Simulation summary

crystal; space group; method; remark; result
rhombohedral MgGa₂SiN₄; R3̄; DFT (r2SCAN); -; "ρ_calc 3.15 g/cm^3; atomization energy per atom 4.57 eV per atom"
orthorhombic TiNbMoAl₃Si₃; Fdd2; DFT (r2SCAN); -; "ρ_calc 4.97 g/cm^3; E_compound − E_competing phases 133 meV per atom; atomization energy per atom 5.03 eV per atom; N(E_F) 0.34 per eV per atom"
orthorhombic Gd₂CoSn₄; Amm2; DFT (r2SCAN); -; "ρ_calc 8.34 g/cm^3; E_compound − E_competing phases 35 meV per atom; atomization energy per atom 4.18 eV per atom; N(E_F) 0.45 per eV per atom"
Co₀.₃₇Fe₀.₃Nb₀.₁₁P₀.₂₂ glass; -; DFT (r2SCAN); a learned potential made the glass; density d 7.68 g/cm^3